First-principles data

[SevenNet-l3i5 (machine-learned potential)] trigonal Na₂BaMnP₂O₈ (#164): unit cell volume = 186.5 Å³, number of formula units Z = 1, volume per atom = 13.32 Å³
[GGA-PBE] monoclinic Mg₄ZrTiO₈ (#12): unit cell volume (28 atoms) = 328.6 Å³, volume per atom = 11.73 Å³
[CHGNet 0.3.0 (machine-learned potential)] orthorhombic NaNbO₃ (#62): unit-cell volume (Z = 4) = 246.5 Å³
[r²SCAN] tetragonal perovskite SrTaO₂N: unit cell volume = 258.8 Å³, number of formula units Z = 4